DFT results

Calculations on orthorhombic HoAu (space group Cmcm, No. 63) with r²SCAN with the coupling to phonons yield a Sommerfeld coefficient γ in r2SCAN of 4.03 mJ/(mol K²).
With r²SCAN with the coupling to phonons, we obtain for tetragonal VMo$_{4}$GeB$_{2}$ (space group I4/mcm, No. 140) a Sommerfeld coefficient γ in r2SCAN of 14.89 mJ/(mol K²).